crystal & space group & case & method & remark & result & experimental value \\
\hline
orthorhombic ZnSb(010)/cubic ZnGa2O4(110) interface & - & - & r²SCAN+rVV10 with HSE06 band edges & - & valence-band edge of ZnSb above that of ZnGa2O4 4.02 eV & - \\
zirconium silicon sulfide (ZrSiS) & P4/nmm, No. 129 & - & HSE06 & - & isotropic modulus of rigidity 102 GPa; polycrystalline elastic modulus E 246 GPa; Poisson's ratio of a randomly oriented polycrystal 0.210; elastic stiffness coefficient c11 281 GPa; elastic stiffness coefficient c12 74.7 GPa; elastic stiffness coefficient c13 80.2 GPa & - \\
CaMg(AsO4)F & C2/c & - & r²SCAN & elastically unstable & theoretical density 3.80 g cm⁻³ & density 3.77 g/cm³ (tilasite, single crystal) \\
Ta2NiSi2 & Immm & - & SevenNet-0 (machine-learned potential) & - & shear modulus (VRH average) 62.17 GPa; Hill-averaged Young's modulus 169.8 GPa; isotropic Poisson ratio (VRH) 0.366; polycrystalline longitudinal sound velocity 5.145 km/s; speed of sound (shear waves, polycrystal) 2.368 km/s; θD^el 327.4 K & - \\
Sn4TeSe2S & P2/m & holes & HSE06 + SOC & - & S (900 K, doping 1e+18 cm⁻³) 1 μV/K; S (900 K, doping 1e+19 cm⁻³) 10 μV/K; S (900 K, doping 1e+20 cm⁻³) 97 μV/K; S (900 K, doping 1e+21 cm⁻³) 97 μV/K & - \\
barium cadmium ruthenium oxide Ba3CdRuO6 & R-3c, No. 167 & - & r²SCAN & - & saturation magnetization 0.13 T & - \\
fluorite-type PtSn2 & Fm-3m & dilute Mn solute & r²SCAN & it replaces Sn; with a chemical potential of -0.07 eV for the replaced atom & solution energy relative to the elemental solute -0.72 eV & - \\
γ-AgI(110) on top of wurtz-stannite AgCd2GaS4(100) & - & - & r²SCAN+rVV10 & - & work per unit area to separate the interface into two free surfaces 0.31 J/m^2; shortest interatomic distance across the interface 2.46 Å; interfacial dipole 0.38 eV & - \\